Calculated properties

| Compound | Symmetry | Theory | Result |
|---|---|---|---|
| La2Zn4InSi3 | P-4m2 | DFT-r2SCAN | minimum zinc–silicon bond distance d_min 2.39 angstrom; minimum zinc–indium bond distance d_min 2.62 angstrom; minimum lanthanum–zinc bond distance d_min 3.31 angstrom |
| La7 Ni3 | P63mc | DFT-r2SCAN | minimum lanthanum–nickel bond distance d_min 2.82 angstrom |
| As3 Ca2 Pd1 Rh4 | P-4m2 | DFT-r2SCAN | minimum rhodium–arsenic bond distance d_min 2.33 angstrom; minimum rhodium–palladium bond distance d_min 2.54 angstrom; minimum calcium–rhodium bond distance d_min 3.11 angstrom |
| Ba2 In4 Pd5 | Fmmm | DFT-r2SCAN | minimum palladium–indium bond distance d_min 2.69 angstrom; minimum barium–indium bond distance d_min 3.50 angstrom |
| Ga2 La2 Y1 Zn2 | R-3m | DFT-r2SCAN | minimum zinc–gallium bond distance d_min 2.53 angstrom; minimum La–La interatomic distance 3.12 angstrom; minimum yttrium–zinc bond distance d_min 3.14 angstrom |
| Ir3 Sb4 U3 | I-43d | DFT-r2SCAN | minimum iridium–antimony bond distance d_min 2.71 angstrom; minimum uranium–iridium bond distance d_min 2.96 angstrom |
| Ba6PN2F3 | C2/m | r2SCAN+rVV10 | minimum barium–nitrogen bond distance d_min 2.73 angstrom; minimum barium–fluorine bond distance d_min 2.76 angstrom; minimum barium–phosphorus bond distance d_min 3.07 angstrom |
| Rh1 Sr2 Zn2 | C2/m | DFT-r2SCAN | minimum rhodium–zinc bond distance d_min 2.55 angstrom; minimum strontium–zinc bond distance d_min 3.12 angstrom |